DFT results

At the PBE+U level, triclinic V$_5$La$_3$SiO$_{14}$ (#1) shows a cell volume V of 312.6 Å³ and a number of formula units Z of 1.

According to r2SCAN+D3(BJ), trigonal Nb$_2$TiPtS$_8$ (#156) has a cell volume V of 230.9 Å³, a number of formula units Z of 1 and a volume per atom of 19.24 Å³.

At the GFN1-xTB (tight binding) level, cubic Ga$_4$As$_3$P (#215) shows a cell volume V of 189.1 Å³, a number of formula units Z of 1 and a volume per atom of 23.64 Å³.

At the r²SCAN level, OsAl2 (I4/mmm) shows a cell volume V of 82.80 Å³ and a number of atoms in the cell of 6.

At the SevenNet-l3i5+D3(BJ) (machine-learned potential) level, HfSn3O8 (Immm) shows a cell volume V (48 atoms) of 598.7 Å³.

According to GGA-PBE, NiFe (Pm-3m) has a cell volume V (2 atoms) of 23.35 Å³ and a volume per atom of 11.67 Å³.

At the r2SCAN+U level, monoclinic V$_2$GaO$_4$ (#8) shows a cell volume V (56 atoms) of 587.4 Å³ and a volume per atom of 10.49 Å³.

According to OFR2, trigonal BiSnAu (#156) has a cell volume V (3 atoms) of 77.46 Å³.